Calculated properties

r²SCAN+rVV10 with HSE06 band edges predicts that P63cm YInO3(10-10) on Pn-3m Cu2O(110) has a valence band discontinuity ΔE_v (positive if higher in YInO3) of -1.59 eV and a conduction band discontinuity ΔE_c (positive if higher in YInO3) of 0.0310 eV. DFT-r2SCAN predicts that monoclinic ordered Ba0.5Sr0.5TaNO2 in Cm has a formation enthalpy of -2.7 eV per atom. DFT-r2SCAN gives Mg12PtIn3 in P4/mmm an electronic density of states at the Fermi level N(E_F) of 0.38 per eV per atom. DFT-PBEsol gives monoclinic Cd5Be3S7Te in Cm a cell volume per atom of 21 Å^3/atom. DFT-r2SCAN gives orthorhombic magnesium tantalum niobium oxide (MgTaNbO6) in P21212 (temperature: 600 K) a lattice contribution to the thermal conductivity along a within one grain of size 100 nm of 3.2 W/mK, a lattice thermal conductivity along the b axis within a single 100 nm grain of 2.1 W/mK and a c-axis κ_ph within one 100 nm crystallite of 2.3 W/mK. DFT-r2SCAN gives orthorhombic Ba8PtAu3 intermetallic in C222 a D(E_F) with spin-orbit interaction of 0.73 per eV per atom. r²SCAN+rVV10 predicts that monoclinic barium gallium tin selenide (BaGa2SnSe6) in C2/c has a conduction-band effective mass of 0.34 m0. DFT-r2SCAN gives monoclinic ordered Zn2Ga0.5Al2.5 in C2/m a N_3d(E_F) of Zn in states/(eV·Zn atom) of 0.016, a N_4s(E_F) of Ga in states/(eV·Ga atom) of 0.10, a N_4p(E_F) of Ga in states/(eV·Ga atom) of 0.31 and a N_3p(E_F) of Al in states/(eV·Al atom) of 0.32. PET-OMat-S+D3(BJ) (machine-learned potential) gives C9H10P2 in P21 (remark: doubtful: it relaxed to a cell whose proportions differ from the given one's by over 8%; without LO-TO splitting) a top zone-centre optical mode of 3156 cm-1. DFT-PBEsol predicts that orthorhombic AlB3P2Bi2 in Cmm2 has a density of states within about 0.2 eV of the Fermi energy of 0.308 states/eV per atom. SevenNet-l3i5 (machine-learned potential) predicts that orthorhombic strontium manganese iridium arsenide (SrMnIrAs2) in F222 (under uniaxial strain of +1.6% in the [001] direction) has a cell volume per atom of 20 Å^3/atom. DFT-r2SCAN predicts that trigonal ordered MgIn1.75Al0.25 in P-3m1 has a CIE 1976 lightness of 94, a color coordinate a* of 0.00, a CIE b* of -1 and a chroma in the CIE L*a*b* colour space of 1.